r2SCAN+rVV10 predicts that a film of ruthenium diselenide (100) on magnesium oxide (100) has an interface separation energy of 0.45 J m⁻², a minimum interfacial distance of 2.92 Å and an interfacial dipole of 0.36 eV.